Simulation summary

[r2SCAN+rVV10] Y4CTe2 in No. 12: elastic modulus c11 = 88.0 GPa, elastic modulus c12 = 38.2 GPa, elastic modulus c13 = 48.6 GPa, elastic modulus c22 = 154 GPa, elastic modulus c23 = 38.9 GPa, elastic modulus c33 = 137 GPa
[r2SCAN] RuPd3Al4 in No. 123: elastic modulus c11 = 269 GPa, elastic modulus c12 = 139 GPa, elastic modulus c13 = 146 GPa, elastic modulus c33 = 237 GPa, elastic modulus c44 = 97.3 GPa, elastic modulus c66 = 104 GPa
[r2SCAN] Cs3Gd(PO4)2 in P21: elastic modulus c44 = 18.3 GPa, elastic modulus c55 = 16.0 GPa, elastic modulus c66 = 16.0 GPa, elastic modulus c15 = -3.2 GPa, elastic modulus c25 = 0.8 GPa, elastic modulus c35 = -0.3 GPa
[r2SCAN+U] SrMn7O12 in No. 204: elastic modulus c11 = 301 GPa, elastic modulus c12 = 144 GPa, elastic modulus c44 = 84.3 GPa
[r2SCAN] Nb2NiGe in No. 11: elastic modulus c44 = 139 GPa, elastic modulus c55 = 65.9 GPa, elastic modulus c66 = 102 GPa, elastic modulus c35 = 32.8 GPa
[r2SCAN] Mg8Rh2Ag in C2/m: elastic modulus c46 = 7.3 GPa
[r2SCAN] Zr4ZnGa3 in Pmm2: elastic modulus c11 = 198 GPa, elastic modulus c12 = 110 GPa, elastic modulus c13 = 52.3 GPa, elastic modulus c22 = 153 GPa, elastic modulus c23 = 72.1 GPa, elastic modulus c33 = 264 GPa
[r2SCAN] ordered BaMg0.5Zn1.5 in No. 63: elastic modulus c11 = 52.2 GPa, elastic modulus c12 = 15.4 GPa, elastic modulus c13 = 16.9 GPa, elastic modulus c22 = 35.4 GPa, elastic modulus c23 = 12.4 GPa, elastic modulus c33 = 30.9 GPa